NaBiS2 (sodium bismuth sulfide) (space group R-3m), Vac_Bi^{0} center; r2SCAN+rVV10; vacancy-induced Δμ_tot: 1 Bohr magnetons
Cu2GaTe3 (space group Cc), Vac_Cu^{0} center; DFT (r2SCAN); vacancy-induced Δμ_tot: 0.00 Bohr magnetons
GaO4ScZn (space group R3m), Vac_O^{0} center; DFT (r2SCAN); vacancy-induced Δμ_tot: 0.00 Bohr magnetons
CdAl2Se4 (cadmium aluminum selenide) (space group Fd-3m), Vac_Se^{0} center; r2SCAN+rVV10; vacancy-induced Δμ_tot: 0.00 Bohr magnetons
Ca2CuSbTe (space group P6_3/mmc), Vac_Cu^{0} center; r2SCAN+rVV10; vacancy-induced Δμ_tot: 0.00 Bohr magnetons
MgHg2CdSe4 (space group I-42m), neutral Cd vacancy; r2SCAN+rVV10; vacancy-induced Δμ_tot: 0.00 Bohr magnetons